Computed values

Q: What does HSEsol give for ordered AgAlTe0.4375Se1.5S0.0625 (C2)?
A: The unit-cell volume (128 atoms) is 3206 Å³ and the volume per atom is 25.05 Å³.